According to HSE06 + spin-orbit coupling, p-type carriers in triclinic YPSe3S [P-1] has a Seebeck coefficient at 300 K (doping 1e+18 per cm³) of 576 μV/K, a Seebeck coefficient at 300 K (doping 1e+19 per cm³) of 380 μV/K, a Seebeck coefficient at 300 K (doping 1e+20 per cm³) of 196 μV/K and a Seebeck coefficient at 300 K (doping 1e+21 per cm³) of 64 μV/K. According to r2SCAN + spin-orbit coupling, electrons in SrTiGeO5 [P21/c] has a Seebeck coefficient at 300 K (doping 1e+18 per cm³) of -563 μV/K, a Seebeck coefficient at 300 K (doping 1e+19 per cm³) of -368 μV/K, a Seebeck coefficient at 300 K (doping 1e+20 per cm³) of -192 μV/K and a Seebeck coefficient at 300 K (doping 1e+21 per cm³) of -79 μV/K. At the r2SCAN + spin-orbit coupling level, holes in SbO2 [Pnna] shows a Seebeck coefficient at 300 K (doping 1e+18 per cm³) of 701 μV/K, a Seebeck coefficient at 300 K (doping 1e+19 per cm³) of 503 μV/K, a Seebeck coefficient at 300 K (doping 1e+20 per cm³) of 306 μV/K and a Seebeck coefficient at 300 K (doping 1e+21 per cm³) of 120 μV/K. At the r2SCAN + spin-orbit coupling level, n-type conduction in monoclinic ordered GeTe0.75S0.25 [P2/c] (remark: The undoped crystal's own electrons and holes change the coefficient by 10 μV/K or more up to 10¹⁹ per cm³ at 600 K and up to 10²⁰ at 900 K, and the second set's often at heavier doping and lower temperature too. Those values, of which some even have their sign reversed, hang on the gap, and on giving electrons and holes the same relaxation time. r2SCAN usually makes a gap too narrow. HSE06 gives these bands a gap of 0.65 eV) shows a Seebeck coefficient at 300 K (doping 1e+18 per cm³) of -472 μV/K, a Seebeck coefficient at 300 K (doping 1e+19 per cm³) of -289 μV/K, a Seebeck coefficient at 300 K (doping 1e+20 per cm³) of -143 μV/K and a Seebeck coefficient at 300 K (doping 1e+21 per cm³) of -64 μV/K. At the r2SCAN + spin-orbit coupling level, electrons in RbPbPS4 [P212121] shows a Seebeck coefficient at 300 K (doping 1e+18 per cm³) of -561 μV/K, a Seebeck coefficient at 300 K (doping 1e+19 per cm³) of -363 μV/K, a Seebeck coefficient at 300 K (doping 1e+20 per cm³) of -168 μV/K and a Seebeck coefficient at 300 K (doping 1e+21 per cm³) of -49 μV/K. According to HSE06 + spin-orbit coupling, p-type carriers in trigonal Zn2SnF6 [P-31m] has a Seebeck coefficient at 300 K (doping 1e+18 per cm³) of 564 μV/K, a Seebeck coefficient at 300 K (doping 1e+19 per cm³) of 367 μV/K, a Seebeck coefficient at 300 K (doping 1e+20 per cm³) of 181 μV/K and a Seebeck coefficient at 300 K (doping 1e+21 per cm³) of 58 μV/K. According to HSE06 hybrid DFT, n-type conduction in hexagonal CsTbS2 [P63/mmc] has a Seebeck coefficient at 300 K (doping 1e+18 per cm³) of -512 μV/K, a Seebeck coefficient at 300 K (doping 1e+19 per cm³) of -316 μV/K, a Seebeck coefficient at 300 K (doping 1e+20 per cm³) of -139 μV/K and a Seebeck coefficient at 300 K (doping 1e+21 per cm³) of -32 μV/K. According to HSE06 + spin-orbit coupling, n-type conduction in trigonal SrAg2S2 [P-3m1] has a Seebeck coefficient at 300 K (doping 1e+18 per cm³) of -295 μV/K, a Seebeck coefficient at 300 K (doping 1e+19 per cm³) of -122 μV/K and a Seebeck coefficient at 300 K (doping 1e+20 per cm³) of -33 μV/K.